Simulation summary

Task: estimate the r²SCAN+rVV10 result for cubic Hg₆TiAs₄Cl₇ (space group Pa-3).
Answer: Ti spin moment magnitude (with SOC) 0.79 Bohr magnetons

Task: estimate the r2SCAN result for tetragonal MgCrIr₂ (space group P4/mmm).
Answer: Cr spin moment magnitude (with SOC) 2.43 Bohr magnetons

Task: estimate the r2SCAN result for Heusler Co₂TaAl.
Answer: Co spin moment magnitude (with SOC) 1.18 Bohr magnetons and net spin moment μ_S from a spin-orbit calculation 2.00 μB per formula unit

Task: estimate the r2SCAN result for tetragonal ordered Hf₁.₅Zr₀.₅Mn (space group P4/mmm).
Answer: Mn spin moment magnitude (with SOC) 3.53 Bohr magnetons